According to r²SCAN, Mg3Rh2Sn2 [R-3m] has an EFG tensor eigenvalue V_zz for Rh of 3.28 ×10²¹ V/m², a η of the EFG at Rh of 0.00, an EFG tensor eigenvalue V_zz for Sn of 20.4 ×10²¹ V/m² and a η of the EFG at Sn of 0.00.

According to r2SCAN+U+rVV10, Cl6 Cr1 K1 Mn1 [No. 163] has an EFG tensor eigenvalue V_zz for Cl of 10.2 ×10²¹ V/m², a η of the EFG at Cl of 0.85, a size of the Cl NMR quadrupolar coupling C_Q of 20.2 MHz and a maximum chlorine nuclear quadrupole resonance (NQR) frequency of 11.3 MHz.

According to r²SCAN, C3 Ge3 Ta2 Zr4 [No. 15] has an EFG tensor eigenvalue V_zz for Ta of 3.66 ×10²¹ V/m², a η of the EFG at Ta of 0.33, a size of the Ta NMR quadrupolar coupling C_Q of 281 MHz and a maximum tantalum nuclear quadrupole resonance (NQR) frequency of 59.5 MHz.

At the r²SCAN level, tetragonal AgInS2 shows an EFG tensor eigenvalue V_zz for S of -7.16 ×10²¹ V/m², a η of the EFG at S of 0.77, a size of the S NMR quadrupolar coupling C_Q of 12.0 MHz and a maximum sulfur nuclear quadrupole resonance (NQR) frequency of 6.58 MHz.

At the r²SCAN level, As4 Ca2 Fe1 Ni3 [No. 115] shows an EFG tensor eigenvalue V_zz for Ca of 0.46 ×10²¹ V/m², a η of the EFG at Ca of 0.05, a size of the Ca NMR quadrupolar coupling C_Q of 0.458 MHz, a maximum calcium nuclear quadrupole resonance (NQR) frequency of 0.098 MHz, an EFG tensor eigenvalue V_zz for Fe of -1.14 ×10²¹ V/m² and a η of the EFG at Fe of 0.00.

According to r²SCAN, Ag2Cr3TaS8 [P2221] has an EFG tensor eigenvalue V_zz for Ta of -17.0 ×10²¹ V/m², a η of the EFG at Ta of 0.29, a size of the Ta NMR quadrupolar coupling C_Q of 1304 MHz and a maximum tantalum nuclear quadrupole resonance (NQR) frequency of 277 MHz.

At the r²SCAN level, Li8 Sb2 Te1 [No. 71] shows an EFG tensor eigenvalue V_zz for Sb of -4.22 ×10²¹ V/m², a η of the EFG at Sb of 0.79, a size of the Sb NMR quadrupolar coupling C_Q of 55.3 MHz, a maximum antimony nuclear quadrupole resonance (NQR) frequency of 15.2 MHz, an EFG tensor eigenvalue V_zz for Te of -6.91 ×10²¹ V/m² and a η of the EFG at Te of 0.92.

According to r2SCAN+U, MgFeV(P2O7)2 [P1] has an EFG tensor eigenvalue V_zz for Mg of -1.84 ×10²¹ V/m², a η of the EFG at Mg of 0.83, a size of the Mg NMR quadrupolar coupling C_Q of 8.87 MHz, a maximum magnesium nuclear quadrupole resonance (NQR) frequency of 2.41 MHz, an EFG tensor eigenvalue V_zz for Fe of -3.31 ×10²¹ V/m² and a η of the EFG at Fe of 0.58.